Simulation summary

- Al₂AgCu₅ (P4/mmm, tetragonal): PET-OMat-S (machine-learned potential) unit-cell volume (8 atoms) 105.6 Å³
- LiPd₂Cu (Fm3̄m, cubic): GGA-PBE cell volume V 217.0 Å³, number of formula units Z 4, volume per atom 13.56 Å³
- AcHO (P4/nmm): r²SCAN unit cell volume 109.0 Å³, number of formula units Z 2
- TiAgPt₂ (P4/mmm, tetragonal): PET-OMat-S (machine-learned potential) unit cell volume 63.70 Å³, number of formula units Z 1
- MgNbNi₂ (P4/mmm, tetragonal): AM05 volume of the conventional unit cell 55.18 Å³, number of atoms in the cell 4, volume per atom 13.80 Å³
- SrCaMg₂ (C2/m, monoclinic): HSE volume of the conventional unit cell 276.5 Å³, number of formula units Z 2
- InGa₂Al₂P₅ (R3m, rhombohedral): GFN1-xTB (tight binding) unit cell volume (hexagonal axes) 679.8 Å³, number of formula units Z 3, volume per atom 22.66 Å³
- In2Te (P-3m1): r2SCAN+rVV10 unit cell volume (Z = 2) 206.5 Å³, volume per atom 34.41 Å³
- Ta₉S (P4/nmm, tetragonal): r2SCAN+D4 cell volume 355.0 Å³, number of formula units Z 2
- Zn3Ge2Te6 (P3m1): r2SCAN+rVV10 unit cell volume (Z = 1) 309.2 Å³
- Zr₂TaRh (P4/mmm, tetragonal): MS1 volume of the conventional unit cell 74.97 Å³, number of formula units Z 1
- Sb₂S₂Se (R3̄m, rhombohedral): rVV10 unit cell volume (hexagonal axes) 393.6 Å³, number of atoms in the cell 15
- K₂Ba₂GaBO₆ (Cm, monoclinic): SevenNet-0 (machine-learned potential) volume of the conventional unit cell 427.2 Å³, number of formula units Z 2
- NiAl₂ (Fm3̄m, cubic): BLYP volume of the unit cell 190.5 Å³, number of formula units Z 4, volume per atom 15.88 Å³
- NaLaSn₂O₆ (Amm2, orthorhombic): SevenNet-l3i5 (machine-learned potential) unit-cell volume 272.2 Å³, number of formula units Z 2
- WMoSi2C4 (P3m1): HISS unit cell volume (8 atoms) 89.74 Å³